DFT results

tetragonal Ag₂CdGeSe₄ (I-4) | r2SCAN+rVV10 | volume of the conventional unit cell (16 atoms) 416.3 Å³ | volume per atom 26.02 Å³
tetragonal Cl₆Cs₂PbSn (P4/mmm) | PBEsol | unit cell volume 343.8 Å³ | number of formula units Z 1 | volume per atom 34.38 Å³
cubic BeCoGaTi (F-43m) | r2SCAN | volume of the unit cell (Z = 4) 187.7 Å³
PrGdCl3 (C2/m) | r2SCAN+rVV10 | unit cell volume 556.6 Å³ | number of atoms in the cell 20
tetragonal BeSb₂Sn (I-42d) | vdW-DF3-opt1 | unit-cell volume 440.0 Å³ | number of atoms in the cell 16
RbCeS2 (R-3m) | B1WC | unit cell volume (hexagonal axes, 12 atoms) 348.1 Å³
In2Te3 (R-3m) | PBE+D3(BJ) | cell volume V (hexagonal axes, 15 atoms) 445.5 Å³
orthorhombic GaNZr₃ (Cmcm) | r2SCAN | unit cell volume (Z = 4) 343.2 Å³
FeTi2MoO7 (P-1) | r2SCAN+U | cell volume V 240.9 Å³ | number of formula units Z 2
rhombohedral BrC₇Ga₄Sc₂Zr₁₀ (R3m) | r2SCAN | cell volume V (hexagonal axes, 72 atoms) 1174 Å³ | volume per atom 16.31 Å³
orthorhombic BO₄P (C222₁) | r2SCAN | conventional cell volume 245.3 Å³ | number of atoms in the cell 24 | volume per atom 10.22 Å³
orthorhombic AsCoCuLuP (C222₁) | PBEsol | volume of the unit cell 289.9 Å³ | number of formula units Z 4
hexagonal BaZn₅ (P6/mmm) | PBEsol | unit-cell volume 121.2 Å³ | number of atoms in the cell 6
monoclinic Mg₁₅S₈SnTe₈ (C2) | HSEsol | unit-cell volume (64 atoms) 1759 Å³ | volume per atom 27.48 Å³
tetragonal BeSb₂Si (I-42d) | r2SCAN+rVV10 | unit cell volume (Z = 4) 389.1 Å³
hexagonal NaSe₃Zr₂ (P-6m2) | PBEsol | unit cell volume 125.8 Å³ | number of formula units Z 1